Simulation summary

Task: estimate the r²SCAN+rVV10 result for Cs₂Y₂NpS₆ [C2/m, No. 12].
Answer: net moment 0.00 μB per atom

Task: estimate the r²SCAN+rVV10 result for (O₂)PdF₅ [P1, No. 1].
Answer: net moment 0.12 μB per atom

Task: estimate the DFT-LDA result for Mn₅Pt [Cmmm, No. 65] (+3.38% shear strain between [001] and [100]).
Answer: net moment 0.00 μB per atom

Task: estimate the HSE06 hybrid DFT result for CaTiO3 [R-3].
Answer: net moment 0.00 μB per atom

Q: What does r2SCAN meta-GGA give for Ce₅Ru₃Al₂ [R3, No. 146]?
A: The net moment is 0.45 μB per atom.

Q: What does r2SCAN meta-GGA give for InGeSi [I41md]?
A: The net moment is 0.00 μB per atom.

Q: What does r2SCAN meta-GGA give for Y6Zn2Ga [Immm]?
A: The net moment is 0.00 μB per atom.

Q: What does r2SCAN meta-GGA give for Sr5Al [P4/mmm]?
A: The net moment is 0.00 μB per atom.

Q: What does WC give for Pd₃Fe [P6₃/mmc, No. 194]?
A: The net moment is 1.04 μB per atom.
In the lab, Pd3Fe (Cu3Au type, Pm-3m) shows a saturation moment per atom of 1.06 μB (300 K).

Q: What does r²SCAN+rVV10 give for NiSeS [Imma, No. 74]?
A: The net moment is 0.00 μB per atom.

Task: estimate the r2SCAN meta-GGA result for La2FeRhO6 [P21/c] (remark: the magnetic order is undecided).
Answer: net moment 0.50 μB per atom

Q: What does r²SCAN+U give for Mn₂VSbO₆ [P2₁/c, No. 14]?
A: The net moment is 0.00 μB per atom.